Computed values

We ran r2SCAN on BaMg2Si2 [I4/mmm] and found that its Drude plasma frequency is 2.0 eV, its ⟨v_F²⟩^(1/2) is 0.49 ×10⁶ m/s, its logarithmic moment ωln of the Eliashberg function is 19 meV, its Allen–Dynes root-mean-square phonon frequency ω2 is 23 meV, its product λ⟨ω²⟩ of electron-phonon coupling strength and mean-square phonon energy is 110 meV² and its energy below which phonons contribute 50% of the EPC constant λ is 18 meV.